DFT results

[r2SCAN+U] ZnCr2O4 (Fd-3m), at 600 K: frequency at 50% cumulative lattice thermal conductivity = 78 1/cm, frequency at 90% cumulative lattice thermal conductivity = 238 1/cm
[r2SCAN+U] beta-LiFePO₄, calculated at 300 K: frequency at 50% cumulative lattice thermal conductivity = 92 1/cm, frequency at 90% cumulative lattice thermal conductivity = 204 1/cm
[r2SCAN+rVV10] Cr4GeTe8 (F-43m), at 300 K: frequency at 50% cumulative lattice thermal conductivity = 31 1/cm, frequency at 90% cumulative lattice thermal conductivity = 66 1/cm
[r2SCAN+U] tetragonal GeVO₄ (No. 109), calculated at 600 K: frequency at 50% cumulative lattice thermal conductivity = 105 1/cm, frequency at 90% cumulative lattice thermal conductivity = 315 1/cm
[r²SCAN] KNaLaTaO5 (P4/nmm), at 300 K: frequency at 50% cumulative lattice thermal conductivity = 46 1/cm, frequency at 90% cumulative lattice thermal conductivity = 309 1/cm
[r2SCAN+U] triclinic CoVO₃ (No. 2), calculated at 600 K: frequency at 50% cumulative lattice thermal conductivity = 85 1/cm, frequency at 90% cumulative lattice thermal conductivity = 257 1/cm
[r²SCAN] monoclinic Mg₂PdF₈ (No. 12), calculated at 300 K: frequency at 50% cumulative lattice thermal conductivity = 59 1/cm, frequency at 90% cumulative lattice thermal conductivity = 212 1/cm
[r²SCAN] monoclinic La₂YScO₆ (No. 14), calculated at 600 K: frequency at 50% cumulative lattice thermal conductivity = 50 1/cm, frequency at 90% cumulative lattice thermal conductivity = 225 1/cm
[r²SCAN] spinel Lu₂CdS₄, calculated at 600 K: frequency at 50% cumulative lattice thermal conductivity = 28 1/cm, frequency at 90% cumulative lattice thermal conductivity = 87 1/cm
[r²SCAN] MgAlB14 (Imma), at 300 K: frequency at 50% cumulative lattice thermal conductivity = 144 1/cm, frequency at 90% cumulative lattice thermal conductivity = 425 1/cm
[r2SCAN+U] Y3MoO6 (R-3), at 300 K: frequency at 50% cumulative lattice thermal conductivity = 66 1/cm, frequency at 90% cumulative lattice thermal conductivity = 160 1/cm
[r2SCAN+U] triclinic LuV₂O₆ (No. 2), calculated at 300 K: frequency at 50% cumulative lattice thermal conductivity = 53 1/cm, frequency at 90% cumulative lattice thermal conductivity = 245 1/cm
[r2SCAN+U] monoclinic SrFe₂(SO₃)₄ (No. 10), calculated at 600 K: frequency at 50% cumulative lattice thermal conductivity = 57 1/cm, frequency at 90% cumulative lattice thermal conductivity = 216 1/cm
[r²SCAN] tetragonal HfTi₂Pd₄Sb₄ (No. 121), calculated at 600 K: frequency at 50% cumulative lattice thermal conductivity = 40 1/cm, frequency at 90% cumulative lattice thermal conductivity = 84 1/cm
[r²SCAN] trigonal Yb₂O₂S (No. 164), calculated at 600 K: frequency at 50% cumulative lattice thermal conductivity = 67 1/cm, frequency at 90% cumulative lattice thermal conductivity = 134 1/cm
[r²SCAN] monoclinic Ba₄YbRu₃O₁₂ (No. 8), calculated at 600 K: frequency at 50% cumulative lattice thermal conductivity = 52 1/cm, frequency at 90% cumulative lattice thermal conductivity = 194 1/cm
[r²SCAN] trigonal BiB₂O₄F (No. 145), calculated at 600 K: frequency at 50% cumulative lattice thermal conductivity = 44 1/cm, frequency at 90% cumulative lattice thermal conductivity = 617 1/cm
[r²SCAN] Ca2Zr3O8 (C2/m), at 600 K: frequency at 50% cumulative lattice thermal conductivity = 69 1/cm, frequency at 90% cumulative lattice thermal conductivity = 210 1/cm
[r2SCAN+rVV10] BaBAsS4 (Pnma), at 600 K: frequency at 50% cumulative lattice thermal conductivity = 37 1/cm, frequency at 90% cumulative lattice thermal conductivity = 115 1/cm
[r²SCAN] Zr₃AlC₂ MAX phase, calculated at 300 K: frequency at 50% cumulative lattice thermal conductivity = 72 1/cm, frequency at 90% cumulative lattice thermal conductivity = 204 1/cm
[r²SCAN] orthorhombic Ca₂VO₄Cl (No. 57), calculated at 300 K: frequency at 50% cumulative lattice thermal conductivity = 74 1/cm, frequency at 90% cumulative lattice thermal conductivity = 272 1/cm
[r2SCAN+rVV10] orthorhombic ordered CrTeBr₀.₅Cl₀.₅ (No. 25), calculated at 300 K: frequency at 50% cumulative lattice thermal conductivity = 48 1/cm, frequency at 90% cumulative lattice thermal conductivity = 101 1/cm
[r²SCAN] monoclinic BaMg₃GeN₄ (No. 8), calculated at 300 K: frequency at 50% cumulative lattice thermal conductivity = 64 1/cm, frequency at 90% cumulative lattice thermal conductivity = 299 1/cm
[r²SCAN] olivine-type LiInGeO₄, calculated at 300 K: frequency at 50% cumulative lattice thermal conductivity = 53 1/cm, frequency at 90% cumulative lattice thermal conductivity = 135 1/cm